{"compound": "defect chalcopyrite HgAl2Se4", "space_group": "I-4", "method": "r2SCAN+rVV10", "cell volume V (14 atoms) [Å³]": 357.3, "volume per atom [Å³]": 25.52}
{"compound": "Cd7HgSeTe7", "space_group": "Pmm2", "method": "HSE06", "cell volume V (16 atoms) [Å³]": 553.8}
{"compound": "monoclinic CuAl2S3I", "space_group": "Cm", "method": "PBEsol", "cell volume V (Z = 2) [Å³]": 304.3}
{"compound": "monoclinic Co3Fe", "space_group": "C2/m", "method": "MACE-MPA-0 (machine-learned potential)", "cell volume V [Å³]": 89.72, "number of formula units Z": 2}